According to r²SCAN, Y2Pd5Ge3 (Cmc21) has an E_hull of 53 meV/atom, a crystal binding energy relative to isolated atoms of 4.84 eV/atom, an electronic density of states at the Fermi level N(EF) of 0.38 per eV per atom, a bare Sommerfeld coefficient of 9.0 mJ/(mol K²) and a ρ_calc of 8.77 g/cm3.
At the PBEsol+DMFT level, Ti3FeS6 (R-3) shows an electronic specific-heat coefficient γ of 26.13 mJ/(mol K²). Measurements on Fe0.3333TiS2 (alloy) find a Sommerfeld coefficient of 30 mJ/(mol K²).
At the r²SCAN level, La2RuCu (P21/m) shows an E_hull of 20 meV/atom, a crystal binding energy relative to isolated atoms of 4.75 eV/atom, an electronic density of states at the Fermi level N(EF) of 0.57 per eV per atom, a bare Sommerfeld coefficient of 5.40 mJ/(mol K²) and a ρ_calc of 7.61 g/cm3.
At the r²SCAN level, Ca2Pd2Ag (C2/c) shows an E_hull of 13 meV/atom, a crystal binding energy relative to isolated atoms of 3.64 eV/atom, an electronic density of states at the Fermi level N(EF) of 0.29 per eV per atom, a bare Sommerfeld coefficient of 3.40 mJ/(mol K²) and a ρ_calc of 6.15 g/cm3.
According to PBEsol+DMFT, MnMo7 (P4/mmm) (+0.8% (100) biaxial strain) has an electronic specific-heat coefficient γ of 29.776 mJ/(mol K²).
At the r²SCAN level, Mg2Ru5B4 (Pbam) shows an E_hull of 0.0 meV/atom, a crystal binding energy relative to isolated atoms of 5.81 eV/atom, an electronic density of states at the Fermi level N(EF) of 0.41 per eV per atom, a bare Sommerfeld coefficient of 10.8 mJ/(mol K²) and a ρ_calc of 8.06 g/cm3.
According to r2SCAN with the coupling to phonons, β-Ta (P42/mnm) has an electronic specific heat coefficient γ calculated with r2SCAN of 3.53 mJ/(mol K²). As measured, Ta (cubic, Im-3m) has a Sommerfeld coefficient of 5.7 mJ/(mol K²).
According to GGA-PBEsol, chalcopyrite BeGeP2 has a linear CTE α_avg (300 K) of 4.432 ppm/K, an average Grüneisen parameter at 300 K of 0.629, a heat capacity at constant pressure (300 K) of 78.96 J/(mol K) and a S(298.15 K) of 80.24 J/(mol K).
At the r²SCAN level, TaNi6Al (P4/mmm) shows an E_hull of 0.0 meV/atom, a crystal binding energy relative to isolated atoms of 5.35 eV/atom, an electronic density of states at the Fermi level N(EF) of 0.13 per eV per atom, a bare Sommerfeld coefficient of 2.48 mJ/(mol K²), a ρ_calc of 10.15 g/cm3 and a formation enthalpy with spin-orbit coupling of -0.415 eV/atom.
At the r2SCAN+U level, Mn3B7O13I (F-43c) shows a Cv (T = 50 K) of 46 J/(mol K), a Cv (T = 100 K) of 115 J/(mol K), a Cv (T = 200 K) of 238 J/(mol K), a Cv (T = 298 K) of 334 J/(mol K), a Cv (T = 600 K) of 490 J/(mol K) and a Cv (T = 1000 K) of 554 J/(mol K).
At the PBEsol+DMFT level, TaVSSe3 (P3m1) shows an electronic specific-heat coefficient γ of 14.340 mJ/(mol K²).
At the r²SCAN level, Zr4Ti2In3N3 (C2/c) shows an E_hull of 24 meV/atom, a crystal binding energy relative to isolated atoms of 5.67 eV/atom, an electronic density of states at the Fermi level N(EF) of 0.44 per eV per atom, a bare Sommerfeld coefficient of 12.5 mJ/(mol K²) and a ρ_calc of 7.14 g/cm3.
According to r²SCAN, Cs3Cu20Te13 (Fm-3) has an E_hull of 13 meV/atom, a crystal binding energy relative to isolated atoms of 3.29 eV/atom, an electronic density of states at the Fermi level N(EF) of 0.23 per eV per atom, a bare Sommerfeld coefficient of 19.8 mJ/(mol K²), a ρ_calc of 6.78 g/cm3 and a formation enthalpy with spin-orbit coupling of -0.248 eV/atom.
According to PET-OMAD-S (machine-learned potential), TiFeCoIn (F-43m) has a lowest optical-branch frequency at the BZ center (negative for an imaginary mode) of 227.1 cm⁻¹, a linear CTE α_avg (300 K) of 9.351 ppm/K, an average Grüneisen parameter at 300 K of 1.802, a heat capacity at constant pressure (300 K) of 93.00 J/(mol K) and a S(298.15 K) of 110.20 J/(mol K).
At the r2SCAN+rVV10 level, Ca2LaInTe4 (P2/m) shows an E_hull of 100 meV/atom, a crystal binding energy relative to isolated atoms of 4.19 eV/atom, an electronic density of states at the Fermi level N(EF) of 0.04 per eV per atom, a bare Sommerfeld coefficient of 0.64 mJ/(mol K²), a ρ_calc of 5.17 g/cm3 and a formation enthalpy with spin-orbit coupling of -1.520 eV/atom.
At the r²SCAN level, InAl2P3 (Cc) shows a 50 K vibrational entropy of 12.0 J/(mol K), a 100 K vibrational entropy of 39.6 J/(mol K), a 200 K vibrational entropy of 97.2 J/(mol K), a 298 K vibrational entropy of 144.0 J/(mol K), a 600 K vibrational entropy of 239.4 J/(mol K) and a 1000 K vibrational entropy of 313.8 J/(mol K).
At the r²SCAN level, Ti5NbBi2 (I4/mmm) shows an E_hull of 39 meV/atom, a crystal binding energy relative to isolated atoms of 4.45 eV/atom, an electronic density of states at the Fermi level N(EF) of 0.88 per eV per atom, a bare Sommerfeld coefficient of 16.64 mJ/(mol K²), a ρ_calc of 8.23 g/cm3 and a formation enthalpy with spin-orbit coupling of -0.122 eV/atom.
According to r²SCAN, Mg5Zn (Amm2) has an E_hull of 46 meV/atom, a crystal binding energy relative to isolated atoms of 1.67 eV/atom, an electronic density of states at the Fermi level N(EF) of 0.33 per eV per atom, a bare Sommerfeld coefficient of 4.68 mJ/(mol K²) and a ρ_calc of 2.49 g/cm3.
At the r²SCAN level, Sc5MgCu6 (Immm) shows an E_hull of 13 meV/atom, a crystal binding energy relative to isolated atoms of 4.00 eV/atom, an electronic density of states at the Fermi level N(EF) of 0.65 per eV per atom, a bare Sommerfeld coefficient of 18.4 mJ/(mol K²) and a ρ_calc of 5.22 g/cm3.
According to r²SCAN, CrFeIr2 (P4/mmm) has an E_hull of 0.0 meV/atom, a crystal binding energy relative to isolated atoms of 5.84 eV/atom, an electronic density of states at the Fermi level N(EF) of 0.49 per eV per atom, a bare Sommerfeld coefficient of 4.60 mJ/(mol K²), a ρ_calc of 15.25 g/cm3 and a formation enthalpy with spin-orbit coupling of -0.242 eV/atom.
According to r2SCAN+rVV10, TiTaSe4 (P2/m) has an E_hull of 3 meV/atom, a crystal binding energy relative to isolated atoms of 5.13 eV/atom, an electronic density of states at the Fermi level N(EF) of 0.38 per eV per atom, a bare Sommerfeld coefficient of 5.40 mJ/(mol K²), a ρ_calc of 6.81 g/cm3 and a formation enthalpy with spin-orbit coupling of -1.118 eV/atom.
According to PBEsol+DMFT, Ti2NbAl5 (I4/mmm) has an electronic specific-heat coefficient γ of 14.888 mJ/(mol K²).
According to r²SCAN, CdBeSe2 (Pna21) has a Cv (T = 50 K) of 30.0 J/(mol K), a Cv (T = 100 K) of 56.4 J/(mol K), a Cv (T = 200 K) of 79.6 J/(mol K), a Cv (T = 298 K) of 88.8 J/(mol K), a Cv (T = 600 K) of 96.8 J/(mol K) and a Cv (T = 1000 K) of 98.8 J/(mol K).
At the PET-OMAD-S (machine-learned potential) level, B1 scandium monoantimonide (ScSb) (remark: doubtful: differences from other cells or methods may come from unequal k-meshes, smearings or other settings) shows a linear CTE α_avg (300 K) of 13.97 ppm/K, an average Grüneisen parameter at 300 K of 1.766, a heat capacity at constant pressure (300 K) of 48.52 J/(mol K) and a S(298.15 K) of 70.32 J/(mol K).
At the r2SCAN+rVV10 level, Ga3AlSe4 (P63mc) shows a 50 K vibrational entropy of 36.8 J/(mol K), a 100 K vibrational entropy of 100.0 J/(mol K), a 200 K vibrational entropy of 202.4 J/(mol K), a 298 K vibrational entropy of 273.6 J/(mol K), a 600 K vibrational entropy of 407.2 J/(mol K) and a 1000 K vibrational entropy of 508.0 J/(mol K).
According to r2SCAN+U, Rb2V3MoF12 (R-3m) has an E_hull of 12 meV/atom, an electronic density of states at the Fermi level N(EF) of 0.12 per eV per atom, a bare Sommerfeld coefficient of 4.9 mJ/(mol K²) and a ρ_calc of 3.67 g/cm3.
According to r²SCAN, Mn5B6 (Cmmm) has a 50 K vibrational entropy of 2 J/(mol K), a 100 K vibrational entropy of 20 J/(mol K), a 200 K vibrational entropy of 84 J/(mol K), a 298 K vibrational entropy of 147 J/(mol K), a 600 K vibrational entropy of 302 J/(mol K) and a 1000 K vibrational entropy of 433 J/(mol K).
At the r²SCAN level, PrIrGe2 (Immm) (remark: 4f levels left out) shows an E_hull of 5 meV/atom, an electronic density of states at the Fermi level N(EF) of 0.36 per eV per atom, a bare Sommerfeld coefficient of 3.36 mJ/(mol K²), a ρ_calc of 9.88 g/cm3 and a formation enthalpy with spin-orbit coupling of -0.849 eV/atom.
At the PBEsol+DMFT level, a (100) surface slab of YMnSiN (~7 Å thick, indexed on the ordered crystal's axes, outermost Mn replaced by Fe) shows an electronic specific-heat coefficient γ of 22.580 mJ/(mol K²).
At the PBEsol+DMFT level, Ti4NbCo5 (P4/mmm) shows an electronic specific-heat coefficient γ of 49.31 mJ/(mol K²).
At the r²SCAN level, Re6IrPd (P-6m2) shows an E_hull of 0.0 meV/atom, a crystal binding energy relative to isolated atoms of 7.22 eV/atom, an electronic density of states at the Fermi level N(EF) of 0.51 per eV per atom, a bare Sommerfeld coefficient of 9.52 mJ/(mol K²), a ρ_calc of 20.22 g/cm3 and a formation enthalpy with spin-orbit coupling of -0.141 eV/atom.
At the r²SCAN level, MnAu14Sb (Amm2) shows an E_hull of 58 meV/atom, a crystal binding energy relative to isolated atoms of 3.37 eV/atom, an electronic density of states at the Fermi level N(EF) of 0.29 per eV per atom, a bare Sommerfeld coefficient of 11.0 mJ/(mol K²), a ρ_calc of 17.06 g/cm3 and a formation enthalpy with spin-orbit coupling of -0.008 eV/atom.